monoclinic Pr₄Ga₂O₉ in #14 by r2SCAN shifted to the HSE06 gap → refractive index n for 589 nm light polarised at 27° to the c axis 1.90, refractive index at 589 nm in a direction 46° from the a axis 1.91, refractive index nb at 589 nm 1.92
monoclinic Li₅TiP₃ in #15 by r2SCAN shifted to the HSE06 gap → refractive index n for 589 nm light polarised at 3° to the c axis 3.57, 589 nm index of refraction with vibration direction approximately normal to (100) 3.64, refractive index nb at 589 nm 3.72
orthorhombic CaCTeO₅ in #61 by r2SCAN shifted to the HSE06 gap → real part of the refractive index for E ∥ a at 589 nm 1.85, refractive index nb at 589 nm 1.95, index of refraction along c at a wavelength of 589 nm 1.91; vs lab value: refractive index = 1.79 (mroseite, at 589 nm, least principal value), refractive index = 1.89 (mroseite, at 589 nm, greatest principal value)
monoclinic LiBeBr₃ in #11 by r2SCAN+rVV10 shifted to the HSE06 gap → refractive index approximately perpendicular to (001) at a wavelength of 589 nm 1.82, refractive index at 589 nm in a direction 4° from the a axis 1.84, refractive index nb at 589 nm 1.85
orthorhombic K₄As₃ in #63 by r2SCAN+rVV10 shifted to the HSE06 gap → real part of the refractive index for E ∥ a at 589 nm 1.45, refractive index nb at 589 nm 2.65, index of refraction along c at a wavelength of 589 nm 1.26
triclinic Na₂AgPdF₆ in #1 by r2SCAN shifted to the HSE06 gap → real part of the refractive index at 589 nm with the electric field 16° off the b axis 2.48, refractive index at 589 nm in a direction 47° from the a axis 2.32, refractive index n for 589 nm light polarised at 39° to the c axis 2.75
SrCaAl2Si2N6 in P1 by r2SCAN shifted to the HSE06 gap → real part of the refractive index at 589 nm with the electric field 56° off the b axis 2.07, refractive index at 589 nm in a direction 3° from the a axis 2.09, refractive index n for 589 nm light polarised at 26° to the c axis 2.13
orthorhombic Na₃Ca₂EuBiSb₂ in #38 by r2SCAN+rVV10 shifted to the HSE06 gap → real part of the refractive index for E ∥ a at 589 nm 3.23, refractive index nb at 589 nm 3.13, index of refraction along c at a wavelength of 589 nm 3.13
Nb2Ru3Si2 in R3m by r2SCAN shifted to the HSE06 gap → real part of the refractive index at 589 nm with the electric field perpendicular to c 6.60, index of refraction along c at a wavelength of 589 nm 6.17
monoclinic TlAgMnBr₄ in #11 by r2SCAN+U+rVV10 shifted to the HSE06 gap → refractive index nb at 589 nm 2.07, refractive index at 589 nm in a direction 25° from the a axis 2.09, refractive index n for 589 nm light polarised at 10° to the c axis 2.18
orthorhombic Cs₃US₄ in #65 by r2SCAN+rVV10 shifted to the HSE06 gap → real part of the refractive index for E ∥ a at 589 nm 2.07, refractive index nb at 589 nm 2.32, index of refraction along c at a wavelength of 589 nm 2.23
trigonal KZnRuCl₆ in #149 by r2SCAN+rVV10 shifted to the HSE06 gap → real part of the refractive index at 589 nm with the electric field perpendicular to c 2.27, index of refraction along c at a wavelength of 589 nm 1.90
monoclinic LiBaPuO₃ in #11 by r2SCAN shifted to the HSE06 gap → refractive index n for 589 nm light polarised at 33° to the c axis 2.12, refractive index at 589 nm in a direction 26° from the a axis 2.20, real part of the refractive index at 589 nm with the electric field 26° off the b axis 2.36
tetragonal AgPdPtF₆ in #102 by r2SCAN shifted to the HSE06 gap → real part of the refractive index at 589 nm with the electric field perpendicular to c 1.13, index of refraction along c at a wavelength of 589 nm 0.48
rhombohedral LaZnSbO in #166 by r2SCAN shifted to the HSE06 gap → real part of the refractive index at 589 nm with the electric field perpendicular to c 3.74, index of refraction along c at a wavelength of 589 nm 3.93
monoclinic KInSiSe₂S in #12 by r2SCAN+rVV10 shifted to the HSE06 gap → refractive index n for 589 nm light polarised at 21° to the c axis 2.69, refractive index at 589 nm in a direction 55° from the a axis 2.82, refractive index nb at 589 nm 2.94
monoclinic LaRhTiO₆ in #5 by r2SCAN shifted to the HSE06 gap → refractive index at 589 nm in a direction 56° from the a axis 2.06, refractive index nb at 589 nm 2.33, refractive index n for 589 nm light polarised at 31° to the c axis 2.39
orthorhombic Eu₅(BO₃)₃Cl in #20 by r2SCAN shifted to the HSE06 gap → real part of the refractive index for E ∥ a at 589 nm 2.01, refractive index nb at 589 nm 2.07, index of refraction along c at a wavelength of 589 nm 2.06
rhombohedral RbPaN₂ in #166 by r2SCAN shifted to the HSE06 gap with spin–orbit coupling → real part of the refractive index at 589 nm with the electric field perpendicular to c 2.62, index of refraction along c at a wavelength of 589 nm 2.23
monoclinic Ba₃Mo₂O₈ in #5 by r2SCAN+U shifted to the HSE06 gap → refractive index n for 589 nm light polarised at 30° to the c axis 2.11, refractive index at 589 nm in a direction 56° from the a axis 2.14, refractive index nb at 589 nm 2.17
orthorhombic CaY₂H₈ in #71 by r2SCAN shifted to the HSE06 gap → real part of the refractive index for E ∥ a at 589 nm 3.11, refractive index nb at 589 nm 3.17, index of refraction along c at a wavelength of 589 nm 2.72
tetragonal Tl₂HgSiS₄ in #121 by r2SCAN+rVV10 shifted to the HSE06 gap → real part of the refractive index at 589 nm with the electric field perpendicular to c 3.01, index of refraction along c at a wavelength of 589 nm 3.22
monoclinic C₁₀H₁₆N₂O₄ in #4 by r2SCAN+rVV10 shifted to the HSE06 gap → refractive index nb at 589 nm 1.62, refractive index n for 589 nm light polarised at 18° to the c axis 1.67, refractive index at 589 nm in a direction 24° from the a axis 1.73
rhombohedral Rb₃CeSm₃S₈ in #166 by r2SCAN+rVV10 shifted to the HSE06 gap → real part of the refractive index at 589 nm with the electric field perpendicular to c 2.35, index of refraction along c at a wavelength of 589 nm 2.11